Simulation summary

Crystal	Symmetry	Functional	Colour CIELAB (L*)	Colour CIELAB (a*)	Colour CIELAB (b*)	Colour CIELAB (C*)
cubic MgNiPdGa	F$\bar{4}$3m	r2SCAN	74	-1	1	1
cubic SrAuSi	P2$_{1}$3	r2SCAN	72	0.00	1	1
tetragonal LaPt$_{3}$Si	P4mm	r2SCAN	77	2	3	4
monoclinic Ag$_{7}$Ga$_{5}$	C2/m	r2SCAN	89	0.00	0.00	0.00
Ca5Ni15B4	P63/mmc	r2SCAN	80	0.00	5	5
tetragonal Ca$_{5}$RhAu$_{4}$	P4/mmm	r2SCAN	79	3	8	9
cubic V$_{2}$WRu	Fm$\bar{3}$m	r2SCAN	83	0.00	-1	1
rhombohedral Ir$_{2}$PdSn$_{4}$	R$\bar{3}$m	r2SCAN	75	3	-1	3